Calculated properties

formula  symmetry  system  theory  remark  result
Lu2CCl2  R-3m  -  r2SCAN+rVV10  -  VB1–VB2 splitting 0.00 eV
K₃SbO₄  P2/c  -  r2SCAN shifted to the HSE06 gap  -  refractive index n along [100] at λ = 589 nm 1.75; refractive index n along [010] at λ = 589 nm 1.76; refractive index n for 589 nm light polarised normal to (001) 1.78
Ca₄AgAuN₂ (calcium silver gold nitride)  C2/m  (2+2) SL  HSE06 hybrid DFT  -  theoretical bandgap 0.00 eV
Ti-Mg compound Ti₅Mg₂  C2/m  -  r2SCAN meta-GGA  -  average volume per atom 18.1 Å3/atom
CaC₂ (calcium carbide)  I4/mmm  -1.2% isotropic strain within the (110) plane  PBE0  -  theoretical minimum vertical band gap 4.275 eV
Sc-Mg-Ru compound Sc₄MgRu₅  P4/mmm  -  r2SCAN meta-GGA  -  partial DOS of Sc 3d states at E_F per eV and Sc atom 0.36; partial DOS of Ru 4d states at E_F per eV and Ru atom 1.22
CsTlIBr  R3m  -  r2SCAN+rVV10 shifted to the HSE06 gap  -  n(0) 1.94; high-frequency dielectric constant 3.77; n at 589 nm 2.01; long-wavelength birefringence 0.020; birefringence at a wavelength of 589 nm 0.022; Abbe number 18
MgHfSiO5  Cc  -  B3LYP  -  theoretical bandgap 6.55 eV
Tl₂CuGeCl₅  Cmc2₁  -  r2SCAN+rVV10  -  convex hull distance ΔE_hull 44 meV atom⁻¹; cohesive energy E_c 3.15 eV per atom; density ρ 5.18 g cm⁻³; formation energy per atom including spin-orbit coupling -0.951 eV per atom
Ba-Sr-Au compound Ba₁₂SrAu₆  Im3̄  -  r2SCAN meta-GGA  -  V_zz(Ba) -3.32 ×10²¹ V/m²; quadrupole asymmetry parameter for barium 0.62; Ba quadrupolar coupling constant C_Q (absolute value) 19.0 MHz; highest ν_NQR(Ba) 10.1 MHz; V_zz(Sr) 0.00 ×10²¹ V/m²
V₃C₂ (vanadium carbide)  C2/m  -  r2SCAN meta-GGA  -  density ρ 5.70 g cm⁻³; cohesive energy E_c 6.43 eV per atom; density of states at the Fermi level 0.539 per eV per atom
Ca₂BiGaO₆ (calcium bismuth gallium oxide)  P2₁/c  -  r2SCAN meta-GGA  -  VB1–VB2 splitting 0.00 eV
Cd(OH)Br(101̄2) surface  P6₃mc  -  r2SCAN+rVV10  perhaps lowered by a distortion  specific surface energy 0.50 J m-2
Sc11Pd4Al9  Cmmm  -  r2SCAN meta-GGA  -  hyperbolic bandwidth 0.00 eV; avg. Im ε_inter for λ from 800 to 2500 nm 35
ScCo₂B₂C  I4/mmm  -  r2SCAN meta-GGA  -  G 95.5 GPa; elastic modulus (E) 249 GPa; Poisson's ratio (μ) 0.30; density ρ 5.46 g cm⁻³; bulk modulus 211 GPa; elastic anisotropy (universal index) 0.66
P-6m2 NbN(10-10) on R-3 Zn2SiO4(11-20)  -  -  r2SCAN+rVV10 with HSE06 band edges  this method failed a lab check: a barrier's change between two metals on one substrate  Schottky barrier to the conduction band 1.60 eV; Schottky barrier to the valence band 3.26 eV
MnNi₂AgN (manganese nickel silver nitride)  P4/mmm  -  r2SCAN meta-GGA  -  V_zz(Mn) -10.4 ×10²¹ V/m²; quadrupole asymmetry parameter for manganese 0.00; Mn quadrupolar coupling constant C_Q (absolute value) 83.3 MHz; highest ν_NQR(Mn) 25.0 MHz; V_zz(Ni) 3.30 ×10²¹ V/m²; quadrupole asymmetry parameter for nickel 0.95
Hf-Ti-Pd compound HfTi₅Pd₆  Cmmm  -  r2SCAN meta-GGA  -  N(E_F) 0.81 per eV per atom
Tl₂ZrI₄Br₂  C2/m  -  r2SCAN+rVV10  -  V_zz(Tl) -4.55 ×10²¹ V/m²; quadrupole asymmetry parameter for thallium 0.18; V_zz(Zr) -5.51 ×10²¹ V/m²; quadrupole asymmetry parameter for zirconium 0.14; Zr quadrupolar coupling constant C_Q (absolute value) 23.5 MHz; highest ν_NQR(Zr) 7.01 MHz
Cs2K2CdAs2  R-3m  -  r2SCAN+rVV10 shifted to the HSE06 gap  -  n(0) 2.35; high-frequency dielectric constant 5.51; n at 589 nm 3.06; long-wavelength birefringence 0.549; birefringence at a wavelength of 589 nm 1.054; photon energy hν at the 1 per micron onset of direct absorption 2.06 eV
AgMg₂InTe₄ (silver magnesium indium telluride)  I4̄2m  substitutional aluminum on the magnesium site (Al_{Mg})  HSE06 hybrid DFT  further charges may be stable  (0/+) thermodynamic transition level above the valence band edge 2.03 eV; (0/+) thermodynamic transition level below the conduction band edge 0.03 eV
V-Cr compound VCr  Pm3̄m  -  r2SCAN meta-GGA  -  mean-field ordering temperature 1530 K; Θ_CW -1760 K
Al2SSe2  I41md  -  DFT (PBEsol)  -  wavenumber of the lowest-lying optical phonon at the Brillouin zone centre (negative if imaginary) 62.77 cm-1; ε_∞ (isotropic average) 4.858; Tr(κ_L)/3 at room temperature 2.884 W m-1 K-1; κ_L perpendicular to c at room temperature 2.996 W m-1 K-1; isotropic average of the lattice thermal conductivity tensor at room temperature in the absence of isotopic disorder 2.914 W m-1 K-1; n_∞ (orientational average) 2.204
MgGaAlS₄ (magnesium gallium aluminum sulfide)  Imma  -  r2SCAN meta-GGA  -  C11 154 GPa; C12 34.6 GPa; C13 66.3 GPa; C22 166 GPa; C23 69.1 GPa; C33 130 GPa
Li₃AtCl₂  Imm2  -  r2SCAN meta-GGA  -  average Li Bader charge 0.90 e; average At Bader charge -0.84 e; average Cl Bader charge -0.93 e
LiMoS2  P-1  electrons  HSE06 + spin-orbit coupling  -  Seebeck coefficient S at room temperature and doping concentration 1e+18 cm⁻³ -609 μV K⁻¹; Seebeck coefficient S at room temperature and doping concentration 1e+19 cm⁻³ -412 μV K⁻¹; Seebeck coefficient S at room temperature and doping concentration 1e+20 cm⁻³ -222 μV K⁻¹; Seebeck coefficient S at room temperature and doping concentration 1e+21 cm⁻³ -87 μV K⁻¹
BaAlNbO₅ (barium aluminum niobium oxide)  C2/c  niobium antisite on the aluminum site (Nb_{Al})  r2SCAN with HSE06 band edges  further charges may be stable  number of unpaired electrons in the +2 charge state 0.00; number of unpaired electrons in the +1 charge state 1
ε-AuSn₂  -  -  r2SCAN meta-GGA  -  R at λ = 450 nm 71 %; R at λ = 550 nm 70 %; R at λ = 633 nm 70 %; R at λ = 650 nm 69 %
Sc2Rh6B  Fm-3m  (111) surface, 18.3 Å film  MS1  -  theoretical bandgap 0.00 eV
V₂Fe₄BeSi (vanadium iron beryllium silicide)  P4/mmm  (001) slab, spin-restricted  DFT (PBEsol)  -  specific surface energy 3.80 J m-2
Fe2BP3O12  P63/m  -  vdW-DF3-opt2  -  theoretical direct band gap 1.28 eV
W₂Mo₂S₅Te₃  P3m1  neutral tellurium monovacancy (V_{Te}) (site 2 of 3), simulation box of 48 atoms  r2SCAN+rVV10  -  net μ_spin per cell 0.088 μ_B; largest atomic spin magnetic moment 0.029 μ_B